Calculated properties

Calculations on ZrGeO (Cmcm) with DFT (r2SCAN) yield a unit-cell volume (Z = 4) of 180.4 Å³. With DFT-PBEsol, we obtain for Cs3Ag2I (P4/mmm) a unit-cell volume (Z = 1) of 255.1 Å³. Calculations on YFeCo4 (F-43m) with DFT (r2SCAN) yield a unit-cell volume (24 atoms) of 326.2 Å³. With DFT (r2SCAN), we obtain for CuAg2Al (I4/mmm) a unit-cell volume of 121.0 Å³ and a number of atoms in the cell of 8.